Calculated properties

With rev-vdW-DF2, we obtain for Sn$_3$GeO$_4$ (#8) a unit cell volume of 273.0 Å³, a number of formula units Z of 2 and a volume per atom of 17.06 Å³.